First-principles data

According to r²SCAN, TaPd5 in C2/m has an elastic constant (C11) of 324 GPa, an elastic constant (C12) of 170 GPa, an elastic constant (C13) of 137 GPa, an elastic constant (C22) of 314 GPa, an elastic constant (C23) of 145 GPa and an elastic constant (C33) of 373 GPa.

According to HSE, Ba 3d5/2 core-level photoemission in Ba2TaN3 in C2/c, No. 15 has a binding energy from the valence band top of 774.38 eV.